First-principles data

Formula & Symmetry & Method & Remark & Result \\
\hline
Rb2Pd3Se4 & Fddd & rev-vdW-DF2 & - & volume of the unit cell (72 atoms) 1949 Å³ \\
BaZrAs₂O₈ & C2/m & DFT-HSE06 & - & unit cell volume (Z = 2) 391.7 Å³ \\
HfNb₂ON₄ & Cmc2₁ & DFT-r2SCAN & - & unit cell volume (32 atoms) 421.4 Å³ \\
CdSnSe₂ & P4/mmm & DFT-HSE06 & - & unit-cell volume (Z = 1) 99.84 Å³; volume per atom 24.96 Å³ \\
cubic CsPbBr3 & Pm-3m & SevenNet-0 (machine-learned potential) & - & unit-cell volume 216.9 Å³; number of atoms in the cell 5; volume per atom 43.38 Å³ \\
YZr5Zn6 & Immm & PET-MAD-S 1.6 (machine-learned potential) & - & unit cell volume (Z = 2) 455.4 Å³ \\
In₃B₅As₈ & Pm & DFT-PBEsol & - & unit cell volume 280.3 Å³; number of formula units Z 1 \\
Au₈Bi₂Sb & C2/m & DFT-r2SCAN & - & cell volume 468.7 Å³; number of formula units Z 2; volume per atom 21.31 Å³ \\
Be₂SeS & P4̄m2 & DFT-r2SCAN & - & cell volume 63.08 Å³; number of formula units Z 1 \\
NbRu₂In & Fm3̄m & DFT-HSE06 & - & unit cell volume (16 atoms) 251.5 Å³ \\
Ti₆Ge₅ & Ibam & r2SCAN+rVV10 & - & cell volume V 692.1 Å³; number of atoms in the cell 44 \\
Ca₂GeSe₄ & Ama2 & r2SCAN+rVV10 & - & volume of the unit cell (28 atoms) 730.0 Å³ \\
C₂₀H₁₇F₅N₂O₂ & P1 & r2SCAN+rVV10 & - & conventional cell volume 426.9 Å³; number of atoms in the cell 46; volume per atom 9.280 Å³ \\
SbInSe₂ & Cm & DFT-PBEsol & doubtful: it relaxed to a cell whose proportions differ from the given one's by over 8% & volume of the conventional unit cell 215.8 Å³; number of formula units Z 2; volume per atom 26.97 Å³ \\
CaY₂Te₄ & P2/m & r2SCAN+rVV10 & - & volume of the unit cell 239.3 Å³; number of formula units Z 1 \\
MnPtAl & P6₃/mmc & DFT-r2SCAN & - & unit cell volume 89.28 Å³; number of formula units Z 2 \\
HfTa₃C₄ & P4̄3m & DFT-PBEsol & - & unit cell volume (Z = 1) 113.4 Å³ \\
Mg2SnSiN4 & C2 & DFT-PBE & - & unit cell volume (32 atoms) 398.6 Å³ \\
Ta₃NbN₄O₄ & C2 & OFR2 & - & cell volume 314.2 Å³; number of formula units Z 2 \\
VCoSi & F4̄3m & DFT-PBEsol & - & cell volume V 154.1 Å³; number of atoms in the cell 12 \\
MnFeSi₅ & Cmmm & DFT-r2SCAN & - & volume of the unit cell 366.2 Å³; number of atoms in the cell 28 \\
orthorhombic-I ZrO₂ & - & DFT-r2SCAN & - & unit cell volume (Z = 8) 271.2 Å³ \\
Pd₃Zn & I4/mmm & DFT-r2SCAN & - & unit cell volume (8 atoms) 116.3 Å³ \\
AgBiO₂ & R3̄m & DFT-PBEsol & - & volume of the conventional unit cell (hexagonal axes) 179.2 Å³; number of atoms in the cell 12 \\